r2SCAN gives Au₆Ge₄Sr (space group I4̄2m) a 5d orbital population per Au atom (occupied states) of 9.6, a gold 5d band centre (filled states only, Fermi level at zero) of -5.02 eV, a 4s orbital population per Ge atom (occupied states) of 1.7, a germanium 4s band centre (filled states only, Fermi level at zero) of -8.63 eV, a 4p orbital population per Ge atom (occupied states) of 3.0 and a germanium 4p band centre (filled states only, Fermi level at zero) of -3.62 eV.
r2SCAN gives Ir₃MgSb₃Ta₂ (space group Cc) a 5p orbital population per Sb atom (occupied states) of 3.6 and a VBM-referenced center of mass of the occupied Sb 5p partial DOS of -3.92 eV.
r2SCAN+rVV10 gives C₇H₇ClN₂S (space group P1̄) a 2p orbital population per C atom (occupied states) of 2.7, a VBM-referenced center of mass of the occupied C 2p partial DOS of -5.13 eV, a 1s orbital population per H atom (occupied states) of 0.6, a VBM-referenced center of mass of the occupied H 1s partial DOS of -6.68 eV, a 2p orbital population per N atom (occupied states) of 3.9 and a VBM-referenced center of mass of the occupied N 2p partial DOS of -5.82 eV.
r2SCAN predicts that O₉Sr₃W₂ (space group R3̄c) has a 5d orbital population per W atom (occupied states) of 3.1, a VBM-referenced center of mass of the occupied W 5d partial DOS of -4.27 eV, a 2p orbital population per O atom (occupied states) of 5.0 and a VBM-referenced center of mass of the occupied O 2p partial DOS of -2.28 eV.
r2SCAN gives Fe₆Ge₆Mn (space group Immm) a 4p orbital population per Ge atom (occupied states) of 3.0 and a germanium 4p band centre (filled states only, Fermi level at zero) of -4.33 eV.
r2SCAN predicts that Al₂GaPd₈ (space group C2/m) has a 4d orbital population per Pd atom (occupied states) of 9.4, a palladium 4d band centre (filled states only, Fermi level at zero) of -3.00 eV, a 4s orbital population per Ga atom (occupied states) of 1.2, a gallium 4s band centre (filled states only, Fermi level at zero) of -6.92 eV, a 4p orbital population per Ga atom (occupied states) of 2.0 and a gallium 4p band centre (filled states only, Fermi level at zero) of -3.68 eV.
r2SCAN+rVV10 predicts that In2HfI4Br2 (space group C2/m) has a 4p orbital population per Br atom (occupied states) of 5.3 and a VBM-referenced center of mass of the occupied Br 4p partial DOS of -2.27 eV.
r2SCAN predicts that NaLaCo4P4 (space group P4/mmm) has a 5d orbital population per La atom (occupied states) of 2.2, a lanthanum 5d band centre (filled states only, Fermi level at zero) of -3.05 eV, a 4f orbital population per La atom (occupied states) of 0.2, a lanthanum 4f band centre (filled states only, Fermi level at zero) of -1.87 eV, a 3d orbital population per Co atom (occupied states) of 8.0 and a cobalt 3d band centre (filled states only, Fermi level at zero) of -2.26 eV.
r2SCAN gives BrCu₆O₈Tl (space group Fm3̄m) a 4p orbital population per Br atom (occupied states) of 5.7, a bromine 4p band centre (filled states only, Fermi level at zero) of -2.35 eV, a 2p orbital population per O atom (occupied states) of 5.0 and an oxygen 2p band centre (filled states only, Fermi level at zero) of -4.17 eV.
r2SCAN+rVV10 predicts that ordered KTe₀.₅S₁.₅ (space group P2₁/c) has a 3p orbital population per K atom (occupied states) of 6.0, a VBM-referenced center of mass of the occupied K 3p partial DOS of -12.36 eV, a 5s orbital population per Te atom (occupied states) of 1.8, a VBM-referenced center of mass of the occupied Te 5s partial DOS of -11.36 eV, a 5p orbital population per Te atom (occupied states) of 3.2 and a 3p orbital population per S atom (occupied states) of 4.9.
r2SCAN+rVV10 predicts that GaAlTe2 (space group P-6m2) has a 4s orbital population per Ga atom (occupied states) of 1.2, a VBM-referenced center of mass of the occupied Ga 4s partial DOS of -7.01 eV, a 4p orbital population per Ga atom (occupied states) of 1.9, a 3p orbital population per Al atom (occupied states) of 1.9, a 5s orbital population per Te atom (occupied states) of 1.7 and a VBM-referenced center of mass of the occupied Te 5s partial DOS of -11.57 eV.
r2SCAN gives AsNNi₂Sr (space group Cmcm) a 3d orbital population per Ni atom (occupied states) of 8.7, a nickel 3d band centre (filled states only, Fermi level at zero) of -2.42 eV, a 4s orbital population per As atom (occupied states) of 1.7, an arsenic 4s band centre (filled states only, Fermi level at zero) of -11.94 eV, a 4p orbital population per As atom (occupied states) of 4.1 and an arsenic 4p band centre (filled states only, Fermi level at zero) of -4.12 eV.